First-principles data

As measured, Sb2O3 (Pccn) has a standard entropy of 246 J/(mol K) for Sb4O6 (orthorhombic, single crystal, 298 K). r²SCAN gives Sb2O3 (Pccn) a vibrational entropy S_vib at T = 50 K of 18.5 J/(mol K), a vibrational entropy S_vib at T = 100 K of 45.5 J/(mol K), a vibrational entropy S_vib at T = 200 K of 92.0 J/(mol K), a vibrational entropy S_vib at T = 298 K of 129.0 J/(mol K), a vibrational entropy S_vib at T = 600 K of 205.5 J/(mol K) and a vibrational entropy S_vib at T = 1000 K of 266.5 J/(mol K).
r2SCAN+rVV10 gives As1 Ba2 Ga1 N1 (#11) a hull distance of 100 meV atom⁻¹, a cohesive energy of the solid of 4.01 eV/atom, an electronic DOS g(EF) of 0.38 per eV per atom, a bare electronic specific heat coefficient γ of 4.45 mJ/(mol K²) and a D_calc of 5.54 g/cm³.
PBEsol+DMFT predicts that Pd1 Pt3 (#65) has a Sommerfeld coefficient of 17.372 mJ/(mol K²).
r²SCAN predicts that Hf1 Rh5 Sc2 Si2 (#127) has a hull distance of 13 meV atom⁻¹, a cohesive energy of the solid of 6.16 eV/atom, an electronic DOS g(EF) of 0.36 per eV per atom, a bare electronic specific heat coefficient γ of 8.4 mJ/(mol K²), a D_calc of 8.91 g/cm³ and a DFT+SOC formation energy of -1.068 eV/atom.
r²SCAN predicts that filled skutterudite EuFe₄Sb₁₂ has a vibrational entropy S_vib at T = 50 K of 75 J/(mol K), a vibrational entropy S_vib at T = 100 K of 233 J/(mol K), a vibrational entropy S_vib at T = 200 K of 473 J/(mol K), a vibrational entropy S_vib at T = 298 K of 631 J/(mol K), a vibrational entropy S_vib at T = 600 K of 920 J/(mol K) and a vibrational entropy S_vib at T = 1000 K of 1134 J/(mol K).
r²SCAN gives In5 La2 Pt4 (#69) a hull distance of 141 meV atom⁻¹, a cohesive energy of the solid of 4.63 eV/atom, an electronic DOS g(EF) of 0.34 per eV per atom, a bare electronic specific heat coefficient γ of 8.8 mJ/(mol K²), a D_calc of 10.79 g/cm³ and a DFT+SOC formation energy of -0.735 eV/atom.
r²SCAN predicts that Ga1 Si3 Sr2 (#25) has a hull distance of 26 meV atom⁻¹, a cohesive energy of the solid of 3.87 eV/atom, an electronic DOS g(EF) of 0.39 per eV per atom, a bare electronic specific heat coefficient γ of 5.58 mJ/(mol K²) and a D_calc of 3.92 g/cm³.
r²SCAN gives Fe1 Mo2 Ni6 (#12) a hull distance of 143 meV atom⁻¹, a cohesive energy of the solid of 4.81 eV/atom, an electronic DOS g(EF) of 1.05 per eV per atom, a bare electronic specific heat coefficient γ of 22.32 mJ/(mol K²) and a D_calc of 9.51 g/cm³.
GGA-PBEsol gives ordered Zr₀.₂₅Ti₀.₇₅ (#221) a directionally averaged linear coefficient of thermal expansion (CTE) at room temperature of 8.486 ppm/K, a Grüneisen parameter at room temperature of 1.198, a molar heat capacity at constant pressure and 300 K of 25.23 J/(mol K) and a standard entropy at 298.15 K of 37.16 J/(mol K).
r²SCAN gives Ba2 Ge2 Zn1 (#12) a hull distance of 75 meV atom⁻¹, a cohesive energy of the solid of 3.23 eV/atom, an electronic DOS g(EF) of 0.43 per eV per atom, a bare electronic specific heat coefficient γ of 5.00 mJ/(mol K²) and a D_calc of 5.43 g/cm³.
r²SCAN gives Ag1 In2 Mg6 (#12) a hull distance of 51 meV atom⁻¹, a cohesive energy of the solid of 2.09 eV/atom, an electronic DOS g(EF) of 0.35 per eV per atom, a bare electronic specific heat coefficient γ of 7.38 mJ/(mol K²) and a D_calc of 4.16 g/cm³.
GGA-PBEsol gives Mo1 Nb1 (#74) a lowest optical phonon frequency at Γ (imaginary shown as negative) of 186.9 1/cm, a directionally averaged linear coefficient of thermal expansion (CTE) at room temperature of 5.482 ppm/K, a Grüneisen parameter at room temperature of 1.591, a molar heat capacity at constant pressure and 300 K of 47.52 J/(mol K) and a standard entropy at 298.15 K of 58.02 J/(mol K).